Formula, Space group, Method, Lowest zone-center optical phonon frequency (negative if imaginary) [cm⁻¹]
CsO2F2, "C2/m, monoclinic", PBEsol, -43.31